DFT (r2SCAN) predicts that V4NiPd [Cmmm] has a cell volume (12 atoms) of 155.1 Å³.

PET-OMat-S (machine-learned potential) predicts that PtSn4-type IrSn₄ has a volume of the conventional unit cell of 474.6 Å³ and a number of formula units Z of 4.

DFT (r2SCAN) gives In₄Al₃P₄Sb₃ [R3m] a unit cell volume (hexagonal axes) of 1142 Å³, a number of formula units Z of 3 and a volume per atom of 27.19 Å³.

hybrid DFT (HSE06) predicts that Li₆Mg₃Si₂ [Pmm2] has a unit cell volume of 199.5 Å³ and a number of formula units Z of 1.

DFT (r2SCAN) gives Ba2GeSe2Te2 [P21/m] a volume of the conventional unit cell (14 atoms) of 485.8 Å³.

DFT-PBEsol predicts that RbCdYBr₆ [P312] has a cell volume V of 334.0 Å³ and a number of formula units Z of 1.

r²SCAN+rVV10 gives SrAg₂GeTe₄ [I222] a conventional cell volume (Z = 2) of 487.2 Å³.

DFT-PBE gives GeZrSi2O8 [I-4m2] a cell volume V of 252.4 Å³ and a number of atoms in the cell of 24.